rhombohedral SnMgBi₂O₆ (No. 146) | r2SCAN meta-GGA | elastic constant C11: 195 GPa | elastic constant C12: 101 GPa | elastic constant C13: 34.4 GPa | elastic constant C33: 140 GPa | elastic constant C44: 41.2 GPa | elastic constant C14: 20.9 GPa
monoclinic V₄MgO₁₀ (No. 6) | r2SCAN+U shifted to the HSE06 gap | long-wavelength limit of the optical refractive index n∞: 2.26 | electronic contribution to the dielectric constant: 5.12 | refractive index n (λ = 589 nm): 2.41 | zero-frequency electronic birefringence Δn(0): 0.195 | birefringence at 589 nm: 0.299 | direct optical absorption onset E_onset at 1 μm⁻¹: 2.60 eV
tetragonal SnRb₂BrI₃ (No. 107) | DFT (PBEsol) | V/N: 47.6 Å^3/atom
Ca2CoRh4B4 (Fmmm) | r2SCAN meta-GGA | shear elastic modulus: 96.0 GPa | tensile modulus: 242 GPa | Poisson coefficient: 0.26 | D_calc: 6.93 g/cm³ | bulk modulus of elasticity: 165 GPa | universal elastic anisotropy index: 0.32
hexagonal GaNi₂(101̄0) slab (No. 194), terminated by half a layer of Ni, with NiGa beneath | r2SCAN meta-GGA | outward displacement of the outermost Ni atoms relative to the slab centre: -0.29 Å
Ag2HgSiTeS3 (Cm) | r2SCAN and r2SCAN+rVV10 | highest infrared-active longitudinal optical mode frequency: 532 cm-1
KNaCa2Bi2 (P4mm) | r2SCAN+rVV10 | magnitude of the Na quadrupole coupling constant: 1.18 MHz | highest pure quadrupole resonance frequency of sodium: 0.590 MHz | electric field gradient (EFG) Vzz at calcium nuclei: 0.95 ×10²¹ V/m² | EFG asymmetry parameter η at the Ca site: 0.38 | magnitude of the Ca quadrupole coupling constant: 0.937 MHz | highest pure quadrupole resonance frequency of calcium: 0.198 MHz
tetragonal Pt₄RhTi₅ (No. 123) | r2SCAN meta-GGA | N(EF) including spin-orbit coupling: 0.66 per eV per atom | cohesive energy Ec including the spin-orbit interaction: 5.84 eV/atom